1. tetragonal intermetallic NbRh3Ga2 in P4/mmm, no. 123: DFT-r2SCAN energy of the highest-frequency phonon mode 32 meV
2. orthorhombic strontium manganese neptunium selenide Sr2MnNpSe5 in Cmc21, no. 36: r2SCAN+rVV10 magnetic moment 0.89 μ_B/atom
3. cubic francium thallium yttrium fluoride Fr2TlYF6 in Fm-3m, no. 225: DFT-r2SCAN E_hull 0.0 meV atom⁻¹, ρ 6.21 g/cc, formation energy E_f calculated with spin–orbit coupling (SOC) -3.304 eV per atom
4. orthorhombic Li2 O7 P2 Pd1 in Imma, no. 74: DFT-r2SCAN u_rms(P) along a at 298 K 0.106 angstrom, RMS atomic displacement (P, b axis, 298 K) 0.078 angstrom, rms thermal displacement of P atoms parallel to c at 298 K 0.103 angstrom, u_rms(O) along a at 298 K 0.123 angstrom, RMS atomic displacement (O, b axis, 298 K) 0.093 angstrom, rms thermal displacement of O atoms parallel to c at 298 K 0.121 angstrom